When CsHo2Ag3Te5 [Cmcm] is calculated with r2SCAN+rVV10, the C44 is 20.4 GPa, the C55 is 18.6 GPa and the C66 is 18.3 GPa. We ran DFT-r2SCAN on Mn2VTe4 [C2/m] and found that its C11 is 84.8 GPa, its C12 is 43.3 GPa, its C13 is 30.4 GPa, its C22 is 84.4 GPa, its C23 is 35.1 GPa and its C33 is 93.3 GPa. We ran r2SCAN+rVV10 on dithionitronium hexafluoroarsenate [C2/m] and found that its C44 is 10.5 GPa, its C55 is 13.7 GPa, its C66 is 2.6 GPa, its C15 is 10.2 GPa, its C25 is -2.0 GPa and its C35 is 3.9 GPa. We ran r2SCAN+U on SrCr(PO4)2 [C2/m] and found that its C44 is 56.1 GPa, its C55 is 50.6 GPa, its C66 is 53.7 GPa, its C15 is -21.2 GPa, its C25 is -21.1 GPa and its C35 is -13.3 GPa. We ran DFT-r2SCAN on AgCuF3 [P2_1/c] and found that its C44 is 15.2 GPa, its C55 is 19.4 GPa, its C66 is 8.9 GPa, its C15 is -3.9 GPa, its C25 is -2.0 GPa and its C35 is -3.4 GPa. We ran DFT-r2SCAN on Ta5RuRh4 [P4/mmm] and found that its C11 is 370 GPa, its C12 is 181 GPa, its C13 is 205 GPa, its C33 is 400 GPa, its C44 is 98.0 GPa and its C66 is 35.7 GPa. When Y8CoGa2 [C2/m] is calculated with DFT-r2SCAN, the C11 is 73.9 GPa, the C12 is 34.4 GPa, the C13 is 38.4 GPa, the C22 is 83.9 GPa, the C23 is 39.0 GPa and the C33 is 78.0 GPa. When SrGa4O7 [C2/c] is calculated with DFT-r2SCAN, the C44 is 43.1 GPa, the C55 is 36.8 GPa, the C66 is 21.4 GPa, the C15 is 7.7 GPa, the C25 is 3.8 GPa and the C35 is -4.6 GPa.